First-principles data

orthorhombic TlTaS3 (space group Pnma) was studied in revTPSS, where its volume of the unit cell (20 atoms) equals 461.4 Å³. Within PET-OMAD-S (machine-learned potential), tetragonal BaAg2GaGe (space group P4/nmm) is found to have a unit cell volume of 223.3 Å³ and a number of formula units Z of 2. cubic KNaTe (space group F-43m) was studied in SevenNet-0+D3(BJ) (machine-learned potential), where its volume of the unit cell equals 454.9 Å³, its number of formula units Z equals 4 and its volume per atom equals 37.91 Å³. orthorhombic La6IrGa2 (space group Amm2) was studied in r2SCAN, where its conventional cell volume (Z = 2) equals 527.9 Å³. LaTiNbO6 (space group P-31c) was studied in HSE06, where its unit cell volume (18 atoms) equals 241.5 Å³. cubic HfMnRhCo (space group F-43m) was studied in OFR2, where its cell volume equals 230.9 Å³ and its number of formula units Z equals 4. cubic Hf3Pd3Sb4 (space group I-43d) was studied in r2SCAN, where its conventional cell volume (40 atoms) equals 824.0 Å³. Within r2SCAN, cubic Mg4Ir8Al3Si (space group Pm-3m) is found to have a volume of the conventional unit cell (16 atoms) of 219.8 Å³. orthorhombic KFeO2 (potassium ferrite) (space group Pbca) was studied in vdW-DF-cx, where its unit cell volume equals 972.8 Å³ and its number of atoms in the cell equals 64. Within PET-OMat-S (machine-learned potential), Li4Mn4PAs3 (space group P4mm) is found to have a volume of the unit cell of 174.9 Å³ and a number of formula units Z of 1. Within PET-OMat-S (machine-learned potential), Hf6TaC4N3 (space group R3m) is found to have a unit cell volume (hexagonal axes, Z = 3) of 505.1 Å³. tetragonal UAgSb2 (space group P4/nmm) was studied in r2SCAN, where its conventional cell volume (Z = 2) equals 201.8 Å³. monoclinic Al3GaGe2O10 (space group Cm) was studied in r2SCAN, where its unit cell volume equals 322.9 Å³ and its number of formula units Z equals 2. Within HISS, orthorhombic SiS2 (silicon disulfide) (space group Pna2_1) is found to have a unit cell volume of 262.6 Å³ and a number of atoms in the cell of 12. orthorhombic Na2W2O7 (sodium ditungstate) (space group Cmc2_1) was studied in r2SCAN+rVV10, where its cell volume V (Z = 4) equals 543.4 Å³. Within PBE, hexagonal Lu (lutetium) (space group P6_3/mmc) is found to have a unit-cell volume of 58.28 Å³ and a number of atoms in the cell of 2. rhombohedral NaAsSe2 (space group R-3m) was studied in SevenNet-l3i5+D3(BJ) (machine-learned potential), where its volume of the conventional unit cell (hexagonal axes, 12 atoms) equals 272.4 Å³ and its volume per atom equals 22.70 Å³. SrAuP (space group P63/mmc) was studied in r2SCAN, where its volume of the conventional unit cell equals 139.4 Å³ and its number of atoms in the cell equals 6. Within HSE06, rhombohedral InGa2BN4 (space group R3m) is found to have a unit-cell volume (hexagonal axes) of 263.0 Å³ and a number of atoms in the cell of 24. Within r2SCAN+rVV10, La8SiBi3Te4 (space group R-3m) is found to have a volume of the conventional unit cell (hexagonal axes) of 1654 Å³ and a number of formula units Z of 3. marcasite lithium superoxide (space group Pnnm) was studied in r2SCANh, where its unit-cell volume equals 54.18 Å³ and its number of atoms in the cell equals 6. Within r2SCAN, tetragonal La5AgAu4 (space group P4/mmm) is found to have a conventional cell volume of 270.5 Å³, a number of formula units Z of 1 and a volume per atom of 27.05 Å³. Cs2TlAlH6 (space group Fm-3m) was studied in HSE06, where its cell volume (Z = 4) equals 695.2 Å³. Within r2SCAN, orthorhombic ZnTiN2 (zinc titanium nitride) (space group Pmc2_1) is found to have a unit cell volume of 190.7 Å³ and a number of atoms in the cell of 16. AlB2-type vanadium diboride (space group P6/mmm) was studied in r2SCAN, where its conventional cell volume (3 atoms) equals 23.44 Å³. hexagonal MoReTe4 (space group P-6m2) was studied in rev-vdW-DF2, where its volume of the conventional unit cell equals 153.3 Å³, its number of atoms in the cell equals 6 and its volume per atom equals 25.55 Å³. Within SCAN, orthorhombic BaZnF4 (barium zinc fluoride) (space group Cmc2_1) is found to have a unit cell volume (24 atoms) of 351.4 Å³ and a volume per atom of 14.64 Å³. tetragonal BaPt2B2 (space group I4/mmm) was studied in LDA, where its unit cell volume (10 atoms) equals 168.2 Å³. Within r2SCAN, cubic KTl2ScCl6 (space group Fm-3m) is found to have a unit cell volume of 1238 Å³, a number of atoms in the cell of 40 and a volume per atom of 30.94 Å³. trigonal NiHfSe4 (space group P-3m1) was studied in r2SCAN+rVV10, where its cell volume V equals 131.4 Å³ and its number of atoms in the cell equals 6. Within MACE-MPA-0 (machine-learned potential), hexagonal Ni6TiGe4 (space group P-6m2) is found to have a unit-cell volume of 143.5 Å³, a number of formula units Z of 1 and a volume per atom of 13.05 Å³. monoclinic In2TeS4 (space group C2/m) was studied in r2SCAN+D3(BJ), where its volume of the unit cell equals 362.9 Å³ and its number of formula units Z equals 2.